Computed values

SnSb3Te6 (space group Cm, No. 8) by r2SCAN+rVV10 → elastic modulus c11 37.1 GPa, elastic modulus c12 18.9 GPa, elastic modulus c13 21.7 GPa, elastic modulus c22 69.6 GPa, elastic modulus c23 26.2 GPa, elastic modulus c33 63.7 GPa
Sn3Zn3Sc2 (space group Pmmm, No. 47) by r2SCAN → elastic modulus c11 117 GPa, elastic modulus c12 58.7 GPa, elastic modulus c13 54.8 GPa, elastic modulus c22 110 GPa, elastic modulus c23 46.3 GPa, elastic modulus c33 127 GPa